formula; space group; system; method; remark; result; measured
La2Pt2H; Amm2; no spin; r²SCAN; -; "crystal density 10.80 g/cm^3; cohesion energy 5.36 eV atom⁻¹; density of states at the Fermi energy 0.395 per eV per atom"; -
Hg3OCl; P-1; -; r2SCAN+rVV10; -; "crystal density 9.31 g/cm^3; cohesion energy 1.65 eV atom⁻¹"; Hg3OCl (poyarkovite, C2/c): density = 9.5 g/cm³ (natural mineral specimen, specific gravity)
weissbergite (thallium antimony sulfide); P-1, No. 2; -; r²SCAN; -; "crystal density 5.81 g/cm^3; energy above the convex hull of competing phases 17 meV per atom; cohesion energy 3.04 eV atom⁻¹"; density = 5.79 g/cm³ (weissbergite)
TaCuNiAl; P4mm; -; GGA-PBEsol; -; "crystal density 10.39 g/cm^3; mean nearest-neighbour distance 2.522 Å; cell length a 2.839 Å; unit cell dimension c 6.547 Å; ⟨d⟩ from the Cu site to its 14 NNs 2.781 Å"; -
LiAgF4; I4/mcm, No. 140; -; r²SCAN; -; "crystal density 4.51 g/cm^3; energy above the convex hull of competing phases 32 meV per atom; cohesion energy 3.18 eV atom⁻¹"; -
RuVO5; Cmc2_1, No. 36; -; r2SCAN+U; -; crystal density 3.68 g/cm^3; -
LiLaAu4O8; Pmm2; -; r²SCAN; -; "crystal density 8.64 g/cm^3; energy above the convex hull of competing phases 120 meV per atom; cohesion energy 3.99 eV atom⁻¹"; -
NaPd2H2; P-3m1, No. 164; -; r²SCAN; -; "crystal density 7.12 g/cm^3; cohesion energy 2.99 eV atom⁻¹; density of states at the Fermi energy 0.199 per eV per atom"; -
TaNbMo2S8; Pm; 1 + 1 superlattice; r2SCAN+D3(BJ); -; "crystal density 5.399 g/cm^3; mean nearest-neighbour distance 2.420 Å; cell length a 5.658 Å; b 3.259 Å; unit cell dimension c 12.20 Å; cell angle beta (conventional cell) 99.05 °"; -
LaNiZn4Ge2; P4/mmm, No. 123; -; r²SCAN; -; "crystal density 7.10 g/cm^3; energy above the convex hull of competing phases 66 meV per atom; cohesion energy 3.16 eV atom⁻¹; density of states at the Fermi energy 0.30 per eV per atom"; -
LiLuSn2Se4; Cmmm, No. 65; -; r2SCAN+rVV10; -; "crystal density 6.13 g/cm^3; cohesion energy 4.13 eV atom⁻¹; density of states at the Fermi energy 0.003 per eV per atom"; -
RaBa2Cl6; Immm, No. 71; -; r2SCAN+rVV10; -; "crystal density 3.97 g/cm^3; energy above the convex hull of competing phases 19 meV per atom; cohesion energy 4.55 eV atom⁻¹"; -
BiSbS3; Pnma, No. 62; -; r²SCAN; -; "crystal density 5.42 g/cm^3; energy above the convex hull of competing phases 3 meV per atom; cohesion energy 3.10 eV atom⁻¹"; -
B2 ScAl; Pm-3m, No. 221; -; r²SCAN; -; "crystal density 3.12 g/cm^3; cohesion energy 4.28 eV atom⁻¹; density of states at the Fermi energy 0.36 per eV per atom"; -
Fr2PoO3; Pnma; -; r²SCAN; -; "crystal density 6.57 g/cm^3; energy above the convex hull of competing phases 24 meV per atom"; -
bcc strontium; -; -; r²SCAN; -; "crystal density 2.61 g/cm^3; energy above the convex hull of competing phases 18 meV per atom"; density = 2.52 g/cm³ (γ, bcc, high-temperature phase, actual measurement temperature unclear)
Y2RhIn8; P4/mmm; -; r²SCAN; -; "crystal density 7.73 g/cm^3; energy above the convex hull of competing phases -2 meV per atom; cohesion energy 3.53 eV atom⁻¹; density of states at the Fermi energy 0.36 per eV per atom"; -
nickel chromite (NiCr2O4); Imma, No. 74; -; r2SCAN+U; -; "crystal density 5.21 g/cm^3; energy above the convex hull of competing phases 22 meV per atom"; NiCr2O4 (spinel, Fd-3m): density = 5.27 g/cm³
YTe5; P4/nmm, No. 129; -; GGA-PBE; -; "crystal density 5.92 g/cm^3; energy above the convex hull of competing phases 42 meV per atom; cohesion energy 3.29 eV atom⁻¹; density of states at the Fermi energy 0.46 per eV per atom"; -
SrZnPF; P4/nmm; -; r2SCAN+rVV10; -; "crystal density 4.71 g/cm^3; energy above the convex hull of competing phases -14 meV per atom; cohesion energy 4.16 eV atom⁻¹"; -
Cs3(OH)3·2H2O; Imm2, No. 44; -; r2SCAN+rVV10; -; "crystal density 3.98 g/cm^3; energy above the convex hull of competing phases 17 meV per atom; cohesion energy 3.55 eV atom⁻¹"; -
Tl2Ag2SnTe4; Ibam, No. 72; -; r2SCAN+rVV10; -; "crystal density 7.31 g/cm^3; energy above the convex hull of competing phases 33 meV per atom; cohesion energy 2.93 eV atom⁻¹; density of states at the Fermi energy 0.06 per eV per atom"; -
Ti2NbH; I-4m2; -; r²SCAN; -; "crystal density 5.79 g/cm^3; cohesion energy 4.64 eV atom⁻¹; density of states at the Fermi energy 1.254 per eV per atom"; -
CaV2O5; Pmmn; -; r2SCAN+rVV10; -; "crystal density 3.78 g/cm^3; energy above the convex hull of competing phases -2 meV per atom; cohesion energy 6.24 eV atom⁻¹"; -
LiBa2AuO4; P4/mmm; -; r²SCAN; -; "crystal density 7.04 g/cm^3; energy above the convex hull of competing phases 12 meV per atom; cohesion energy 4.55 eV atom⁻¹"; -
Sr2MnO2Cl2; I4/mmm, No. 139; -; r²SCAN; -; "crystal density 4.26 g/cm^3; energy above the convex hull of competing phases 16 meV per atom; cohesion energy 4.80 eV atom⁻¹"; -
RbKPb2S3; Cc; -; r2SCAN+rVV10; -; "crystal density 4.89 g/cm^3; energy above the convex hull of competing phases -2 meV per atom; cohesion energy 3.41 eV atom⁻¹"; -
KCuZrTe3; Cmcm, No. 63; -; r2SCAN+rVV10; -; "crystal density 5.53 g/cm^3; energy above the convex hull of competing phases -42 meV per atom; cohesion energy 4.04 eV atom⁻¹; density of states at the Fermi energy 0.05 per eV per atom"; -
BaCoPtAs2; I-4m2, No. 119; -; GGA-PBEsol; not the ground state; "crystal density 8.747 g/cm^3; mean nearest-neighbour distance 2.619 Å; cell length a 4.050 Å; unit cell dimension c 12.53 Å; ⟨d⟩ from the Pt site to its 4 NNs 2.430 Å"; -
GdAuSi; P-6m2, No. 187; -; r²SCAN; -; "crystal density 9.96 g/cm^3; energy above the convex hull of competing phases 12 meV per atom; cohesion energy 4.91 eV atom⁻¹; density of states at the Fermi energy 0.44 per eV per atom"; -
Ga2I3; R-3, No. 148; -; r2SCAN+rVV10; -; "crystal density 4.10 g/cm^3; cohesion energy 2.48 eV atom⁻¹"; -
SrSnN2; R-3m; -; r2SCAN+rVV10; -; "crystal density 6.80 g/cm^3; cohesion energy 4.26 eV atom⁻¹"; -